First-principles data

With r2SCAN+rVV10, we obtain for Cs2Tl2Sb [C2/c] a states at the Fermi level per eV per atom of its element (Tl 6s) of 0.007, a states at the Fermi level per eV per atom of its element (Tl 6p) of 0.11, a states at the Fermi level per eV per atom of its element (Sb 5s) of 0.003 and a states at the Fermi level per eV per atom of its element (Sb 5p) of 0.047.
With r2SCAN, we obtain for CoPd2Cu [R-3m] a states at the Fermi level per eV per atom of its element (Co 3d) of 1.55, a states at the Fermi level per eV per atom of its element (Pd 4d) of 0.62 and a states at the Fermi level per eV per atom of its element (Cu 3d) of 0.12.
With r2SCAN, we obtain for HfNi4Cu [F-43m] a states at the Fermi level per eV per atom of its element (Hf 5d) of 0.24, a states at the Fermi level per eV per atom of its element (Ni 3d) of 0.72 and a states at the Fermi level per eV per atom of its element (Cu 3d) of 0.056.
Calculations on Ti6Rh2N [P21/c] with r2SCAN yield a states at the Fermi level per eV per atom of its element (Ti 3d) of 1.04, a states at the Fermi level per eV per atom of its element (Rh 4d) of 0.25 and a states at the Fermi level per eV per atom of its element (N 2p) of 0.055.
Calculations on Sr2CdPtO6 [P21/c] with r2SCAN yield a states at the Fermi level per eV per atom of its element (Sr 4d) of 0.083, a states at the Fermi level per eV per atom of its element (Cd 4d) of 0.044, a states at the Fermi level per eV per atom of its element (Pt 5d) of 1.56 and a states at the Fermi level per eV per atom of its element (O 2p) of 0.46.
With r2SCAN, we obtain for La3Ru2Ag [P4/mmm] a states at the Fermi level per eV per atom of its element (La 5d) of 0.34, a states at the Fermi level per eV per atom of its element (La 4f) of 0.044, a states at the Fermi level per eV per atom of its element (Ru 4d) of 0.37 and a states at the Fermi level per eV per atom of its element (Ag 4d) of 0.019.
Calculations on Fe4Pt5Ag [P4/mmm] with r2SCAN yield a states at the Fermi level per eV per atom of its element (Fe 3d) of 0.89, a states at the Fermi level per eV per atom of its element (Pt 5d) of 0.27 and a states at the Fermi level per eV per atom of its element (Ag 4d) of 0.087.
Calculations on AlGe [Cm] with r2SCAN yield a states at the Fermi level per eV per atom of its element (Al 3p) of 0.074, a states at the Fermi level per eV per atom of its element (Ge 4s) of 0.028 and a states at the Fermi level per eV per atom of its element (Ge 4p) of 0.24.
With r2SCAN, we obtain for Zr6Cu7Zn16 [Fm-3m] a states at the Fermi level per eV per atom of its element (Zr 4d) of 1.25, a states at the Fermi level per eV per atom of its element (Cu 3d) of 0.078 and a states at the Fermi level per eV per atom of its element (Zn 3d) of 0.014.
Calculations on Nb12MoSn3 [Pmmm] with r2SCAN yield a states at the Fermi level per eV per atom of its element (Nb 4d) of 0.92, a states at the Fermi level per eV per atom of its element (Mo 4d) of 0.36, a states at the Fermi level per eV per atom of its element (Sn 5s) of 0.025 and a states at the Fermi level per eV per atom of its element (Sn 5p) of 0.16.
With r2SCAN, we obtain for HfPtZn2 [Cmcm] a states at the Fermi level per eV per atom of its element (Hf 5d) of 1.14, a states at the Fermi level per eV per atom of its element (Pt 5d) of 0.22 and a states at the Fermi level per eV per atom of its element (Zn 3d) of 0.016.
With r2SCAN, we obtain for Mg14CrZn [Amm2] a states at the Fermi level per eV per atom of its element (Cr 3d) of 0.33 and a states at the Fermi level per eV per atom of its element (Zn 3d) of 0.004.